trigonal TiAt2 (P-3m1) by r2SCAN+rVV10 => phonon entropy at 50 K 35.1 J/(mol K), phonon entropy at 100 K 72.0 J/(mol K), phonon entropy at 200 K 118.5 J/(mol K), phonon entropy at 298 K 147.3 J/(mol K), phonon entropy at 600 K 199.2 J/(mol K), phonon entropy at 1000 K 237.3 J/(mol K)
monoclinic Ga4SnO8 (C2/m) by r2SCAN => phonon entropy at 50 K 10 J/(mol K), phonon entropy at 100 K 48 J/(mol K), phonon entropy at 200 K 142 J/(mol K), phonon entropy at 298 K 226 J/(mol K), phonon entropy at 600 K 416 J/(mol K), phonon entropy at 1000 K 572 J/(mol K)